DFT results

Task: estimate the r²SCAN result for HgTi2C (P63/mmc).
Answer: net magnetisation 0.00 μB per formula unit

Task: estimate the r²SCAN result for Fe3N (triiron nitride) (C2221).
Answer: net magnetisation 0.00 μB per formula unit